Crystal	Symmetry	Functional	Result
CaIrGaZn	R3m	r²SCAN	ρλ perpendicular to the c-axis 10.78 10⁻¹⁶ Ω m²; c-axis resistivity–mean free path product 55.28 10⁻¹⁶ Ω m²
orthorhombic Sc2Sn	Cmcm	r²SCAN	Curie transition temperature 18 K; mean-field ordering temperature 26 K; paramagnetic Curie–Weiss temperature 26 K; energy width of the spin-wave spectrum 135 meV